Calculated properties

1. trigonal CBTS in P3_121: r²SCAN donor level depth E_C − E_D (hydrogenic model) 17.4 meV, orbit radius of a donor electron in the hydrogenic model 35.6 Å, static relative permittivity ε_r screening a point charge 11.6
2. monoclinic Bi3InMo2O12 (bismuth indium molybdenum oxide) in C2/c, Sn on the Bi site (Sn_Bi), site 4e at 0 0.16 0.25, in the growth that favours it most: r²SCAN with HSE06 band edges ΔE_f(q = +1) with the Fermi energy at the VBM -0.20 eV, ΔE_f(q = 0) with the Fermi energy at the VBM 1.67 eV, ΔE_f(q = -1) with the Fermi energy at the VBM 3.61 eV
3. Ti4Pt3NiGe4 in R3m: r²SCAN hole effective mass m_h* harmonically averaged over directions 0.739 m₀
4. rhombohedral Ba2TeSe in R-3m, at 600 K: r²SCAN+rVV10 frequency at 50% cumulative lattice thermal conductivity for 100 nm grains 52 cm-1, frequency at 90% cumulative lattice thermal conductivity for 100 nm grains 89 cm-1
5. tetragonal bismuth copper oxyselenide in P4/nmm, Se 3d core level, reference: 2H-NbSe2, in space group 194: r²SCAN VBM-referenced binding energy (BE) 53.90 eV, core-level binding energy shift 0.80 eV, initial-state core-level shift 0.47 eV, final-state contribution to the core-level shift 0.33 eV
6. orthorhombic Ni-Ir-Zn compound NiIr2Zn8 in Immm: r²SCAN E_form -0.20 eV per atom
7. Ce3Rh3Si2 in Pnma: r²SCAN PDOS(E_F) of cerium 5d orbitals per eV per atom of Ce 0.60, PDOS(E_F) of cerium 4f orbitals per eV per atom of Ce 1.58, PDOS(E_F) of rhodium 4d orbitals per eV per atom of Rh 0.30, PDOS(E_F) of silicon 3p orbitals per eV per atom of Si 0.29
8. monoclinic Ru2Ta2C3 (ruthenium tantalum carbide) in C2/m, on the lattice of Cr2Ta2C3: PBEsol D(E) averaged from about 0.2 eV below to about 0.2 eV above E_F 0.512 states/eV per atom, Hill shear modulus 133.7 GPa, Hill Young's modulus E_H 358.9 GPa, Poisson's ratio (Hill) 0.342, polycrystalline longitudinal elastic wave velocity v_l 6.449 km/s, transverse elastic wave velocity in the polycrystal 3.163 km/s
9. YAuGeS3 in Pnma, at 300 K: r²SCAN phonon thermal conductivity in the a direction inside one 100 nm grain 0.60 W m⁻¹ K⁻¹, lattice thermal conductivity along the b axis within a single 100 nm grain 0.79 W m⁻¹ K⁻¹, lattice thermal conductivity κ_L of an individual 100 nm crystallite along the c axis 0.43 W m⁻¹ K⁻¹
10. monoclinic MgMnV4O12 (magnesium manganese vanadium oxide) in C2: r²SCAN+U Mn quadrupolar coupling constant C_Q (absolute value) 21.6 MHz, highest zero-field quadrupole resonance frequency of the Mn nuclei 6.08 MHz
11. trigonal NaSrInCl6 (sodium strontium indium chloride) in P-31c: HSE06 theoretical lowest direct bandgap 4.95 eV, theoretical E_g^SOC 4.94 eV
12. Mn2FeGe3 in Cmmm: PBEsol a 5.014 Å, b-axis length 8.536 Å, c-axis length 4.001 Å, theoretical density 7.440 g/cm³, average nearest-neighbour interatomic distance 2.463 Å, average bond length from Ge to its 6 closest atoms 2.470 Å